1. CaTeO3 (space group P21): DFT (r2SCAN) P_sp 14.7 μC/cm², upper-bound estimate of the polarization reversal barrier E_b 16.3 meV/atom, polar double-well depth (upper bound) 16.3 meV/atom, upper bound on the theoretical polarization switching field 15.9 MV/cm, energy difference ΔE (non-polar reference minus polar structure) 16.3 meV/atom
2. MnGa2Cl8 (space group Pc, monoclinic): r2SCAN+U+rVV10 P_sp 41.4 μC/cm², upper-bound estimate of the polarization reversal barrier E_b 183 meV/atom, polar double-well depth (upper bound) 183 meV/atom, upper bound on the theoretical polarization switching field 68.6 MV/cm, energy difference ΔE (non-polar reference minus polar structure) 183 meV/atom